Calculated properties

Compound	Space group	Method	Colour CIELAB (L*)	Colour CIELAB (a*)	Colour CIELAB (b*)	Colour CIELAB (C*)
TiFeRuIr	No. 216	r2SCAN	79	3	-5	6
ScMgZn17	No. 160	r2SCAN	86	-1	-3	4